Calculated properties

PrPd3O4 (Pm-3n) by PBE => crystallographic density D_x 8.30 g/cc, energy above the convex hull of competing phases 42 meV per atom, DOS(E_F) 0.43 per eV per atom
Hg3SO4 (P21/m) by r2SCAN+rVV10 => crystallographic density D_x 7.82 g/cc, energy above the convex hull of competing phases 45 meV per atom, E_coh 2.99 eV per atom
LaLu2BiO6 (Pmn2_1, orthorhombic) by r2SCAN => crystallographic density D_x 9.04 g/cc, E_coh 6.35 eV per atom
SrGe(BO3)2 (P2_1/c, monoclinic) by r2SCAN => crystallographic density D_x 4.26 g/cc, energy above the convex hull of competing phases 55 meV per atom, E_coh 6.06 eV per atom